Computed values

DFT (r2SCAN) gives the (001) surface of Cr8O21 (P-1) (remark: may be polar) a surface energy of 0.33 J/m2.
DFT (r2SCAN) gives rhombohedral GeOSm(10-14) surface (R-3m) a surface energy of 0.85 J/m2.
DFT (r2SCAN) predicts that the (01-11) surface of BaCuSi2BS7 (P31) (remark: may be polar) has a surface energy of 0.46 J/m2.
r2SCAN+rVV10 gives the (1 1 0) facet of cubic lead polonide (PbPo) (Fm-3m) a surface energy of 0.41 J/m2.
DFT (r2SCAN) predicts that the (10-11) surface of AgTaO3 (R-3c) has a surface energy of 1.00 J/m2.
r2SCAN+rVV10 gives tetragonal Ga₃Ru(1 1 2) surface (P4₂/mnm) a surface energy of 1.75 J/m2.
DFT (r2SCAN) predicts that orthorhombic B₂CoFe(1 1 2) surface (Pmc2₁) has a surface energy of 2.42 J/m2.
r2SCAN+rVV10 predicts that orthorhombic AgI₄Tl₃(0 0 1) surface (Pmmn) has a surface energy of 0.25 J/m2.